{"formula": "BaZnAlF₇", "sg": "C2/c", "xc": "DFT (r2SCAN)", "volume of the conventional unit cell [Å³]": 1011, "number of formula units Z": 8}
{"formula": "Ta₂Mo₃", "sg": "I4/mmm", "xc": "DFT (r2SCAN)", "cell volume V (10 atoms) [Å³]": 164.4}
{"formula": "TbCo2Ni3", "sg": "Cmmm", "xc": "DFT (PBEsol)", "volume of the conventional unit cell [Å³]": 155.3, "number of atoms in the cell": 12, "volume per atom [Å³]": 12.94}
{"formula": "NaFe₂As₂", "sg": "I4/mmm", "xc": "DFT (r2SCAN)", "unit cell volume [Å³]": 194.9, "number of formula units Z": 2, "volume per atom [Å³]": 19.49}
{"formula": "Si₄C₃Ge", "sg": "Cm", "xc": "PET-OMat-S (machine-learned potential)", "conventional cell volume [Å³]": 205.0, "number of atoms in the cell": 16}
{"formula": "SrMgAg₂Zn₂", "sg": "P3̄m1", "xc": "DFT (r2SCAN)", "conventional cell volume [Å³]": 130.1, "number of formula units Z": 1, "volume per atom [Å³]": 21.68}
{"formula": "In₈SeSTe₆", "sg": "Cmm2", "xc": "PET-MAD-S 1.6 (machine-learned potential)", "conventional cell volume [Å³]": 1018, "number of formula units Z": 2, "volume per atom [Å³]": 31.80}
{"formula": "ZrGeTe", "sg": "P4/nmm", "xc": "DFT (PBEsol)", "cell volume (Z = 2) [Å³]": 126.3, "volume per atom [Å³]": 21.05}
{"formula": "BaTaBiO₆", "sg": "P312", "xc": "AM05", "unit cell volume (9 atoms) [Å³]": 153.2}
{"formula": "Ti5Te", "sg": "Cmmm", "xc": "DFT (r2SCAN)", "cell volume (Z = 2) [Å³]": 212.2}
{"formula": "Ba₂RuPbS₆", "sg": "P4/mmm", "xc": "BLYP", "volume of the unit cell (10 atoms) [Å³]": 283.7, "volume per atom [Å³]": 28.37}
{"formula": "Sr2AgAuO4", "sg": "C2/m", "xc": "DFT (r2SCAN)", "conventional cell volume (Z = 2) [Å³]": 250.2, "volume per atom [Å³]": 15.63}
{"formula": "Cd4Hg2S3Te2Se", "sg": "Cm", "xc": "DFT (r2SCAN)", "unit cell volume [Å³]": 701.7, "number of formula units Z": 2}
{"formula": "Tm4Ga3Si", "sg": "Pmm2", "xc": "DFT (r2SCAN)", "conventional cell volume [Å³]": 176.3, "number of atoms in the cell": 8, "volume per atom [Å³]": 22.04}
{"formula": "LiBiHfTiO₆", "sg": "F4̄3m", "xc": "DFT (PBEsol)", "unit cell volume [Å³]": 492.7, "number of atoms in the cell": 40, "volume per atom [Å³]": 12.32}
{"formula": "Sc₂Zr₇In", "sg": "P2₁/m", "xc": "DFT (r2SCAN)", "volume of the conventional unit cell (Z = 2) [Å³]": 466.0, "volume per atom [Å³]": 23.30}